Simulation summary

We ran hybrid DFT (HSE06) on an O-on-N substitution paired with a C-on-N substitution (O_N–C_N) in wurtzite aluminum nitride and found that its net spin moment (charge +2) is 2 μB, its net spin moment (charge +1) is 1 μB, its net spin moment (charge 0) is 0 μB and its net spin moment (charge -2) is 0 μB. We ran DFT (r2SCAN) on CaCoOS (space group P63mc) and found that its mean spins with what they induce (Co) is 3 μB.